First-principles data

Within PBEsol, tetragonal Y2MgGe2 (space group #127) (+3% biaxial (100) strain at constant perpendicular cell length) is found to have a DOS within ~0.2 eV of EF of 0.315 states/eV per atom, an energy relative to the unstrained structure of 21.07 meV/atom and an average in-plane stress (tensile positive) of 4.918 GPa.

An isolated sheet of ordered Hf0.5Zr0.5Se2 was studied in PET-MAD-S 1.6 (machine-learned potential), where its wavenumber of the lowest-lying optical phonon at the Brillouin zone centre (negative if imaginary) equals 55.96 cm^-1.